Computed values

- Tm(HCO2)3 (R3m): DFT (r2SCAN) mean Bader charge on thulium atoms 2.34 e, mean Bader charge on hydrogen atoms 0.14 e, mean Bader charge on carbon atoms 1.67 e, mean Bader charge on oxygen atoms -1.29 e